## La3P2S (space group No. 164)
DFT-HSE06 results
heat of formation: -2.04 eV atom⁻¹

## FeB (space group Cmcm), (100) surface, 5.7 Å film
PBEsol+DMFT results
largest paramagnetic-state d-shell local moment at long times: 1.653 Bohr magnetons
maximum instantaneous local moment of a d shell: 2.223 Bohr magnetons

## Li2GaBS4 (space group I-4)
RPA@r2SCAN results
heat of formation: -1.15 eV atom⁻¹

## K6Br2Cl3F (space group C2/m)
r2SCAN+rVV10 shifted to the HSE06 gap results
n(0): 1.55
ion-clamped dielectric constant: 2.42
real part of the complex refractive index at 589 nm: 1.57
static electronic birefringence: 0.004
birefringence at 589 nm: 0.005
Abbe number: 47

## Fe7MoSi8Y4 (space group No. 5), double counting: fixed, bands: pbesol, kelvin: 600
PBEsol+DMFT at 600 K with a fixed double counting, paramagnetic results
paramagnetic DMFT band gap: 0.0 eV
DMFT mass enhancement: 2.81
DMFT electronic specific heat coefficient per formula unit: 196.6 mJ/(mol K²)
maximum persistent local moment μ_loc (one Cartesian component, paramagnetic DMFT): 1.44 Bohr magnetons
maximum instantaneous local moment along a single axis (DMFT): 2.14 Bohr magnetons

## BaCa3Ni (space group No. 31)
r2SCAN+rVV10 results
magnitude of the Ni quadrupole coupling constant: 14.1 MHz
highest nuclear quadrupole resonance frequency of nickel: 7.10 MHz

## Co3MnPd (space group No. 44), -3.6% (010) biaxial strain, out-of-plane dimension fixed
MACE-MPA-0 (machine-learned potential) results
strain energy per atom: 26.80 meV atom⁻¹
average of the two in-plane principal stresses (tension taken as positive): -10.89 GPa

## H6RuSr2 (space group No. 225)
DFT-r2SCAN results
heat of formation: -0.70 eV atom⁻¹

## PdAu2F8 (space group P21/c)
DFT-r2SCAN results
electron effective mass mn* (density of states): 9.6 m_e
NC (300 K): 7.4e+20 per cm³
spacing of the two lowest conduction bands in the spin channel of the CBM: 0.06 eV
hole density-of-states effective mass: 17 m_e
hole effective density of states (Nv) at room temperature: 1.8e+21 per cm³
splitting between the top valence band and the next same-spin band: 0.09 eV

## Li4N6Si2Sr3 (space group No. 12)
an estimate of Ce³⁺'s light (r2SCAN+U ΔSCF and a learned potential's force constants) results
estimated Ce³⁺ Stokes shift: 0.21 eV
estimated bandwidth of each component of the Ce³⁺ emission doublet at room temperature: 193 meV

## CdCl6K2Mn (space group No. 225)
r2SCAN+U+rVV10 results
electron effective mass: 0.35 m_e

## YFe6Si6 (space group P6/mmm)
DFT-r2SCAN results
principal component of the electric field gradient at the yttrium site: -0.27 ×10²¹ V/m²
(Vxx − Vyy)/Vzz at the Y site: 0.00
principal component of the electric field gradient at the iron site: -3.72 ×10²¹ V/m²
(Vxx − Vyy)/Vzz at the Fe site: 0.65

## Mg2NiAuN (space group P4/mmm)
DFT-r2SCAN results
Fermi-level DOS including spin-orbit effects: 0.17 per eV per atom

## Cd2Te3Zn (space group No. 156), under biaxial strain of -0.5% in the (0001) plane
AM05 results
strain energy per atom: 0.399 meV atom⁻¹
average of the two in-plane principal stresses (tension taken as positive): -0.387 GPa

## C20H32O6 (space group No. 5)
r2SCAN+rVV10 results
electron mass 16° off the a-axis: 4.4 m_e
electron mass 16° off the ab-plane normal: 8.2 m_e
electron effective mass along [010]: 9.1 m_e

## YIr6Ge4 (space group P-6m2)
DFT-r2SCAN results
Drude plasma frequency: 2.59 eV
RMS Fermi velocity: 3.41 ×10⁵ m/s
interconnect figure of merit ρλ: 29.4 ×10⁻¹⁶ Ω m²
minimum plasma frequency: 2.34 eV
plasma frequency along the direction where it is highest: 3.04 eV
ρλ along the most favorable axis: 24.1 ×10⁻¹⁶ Ω m²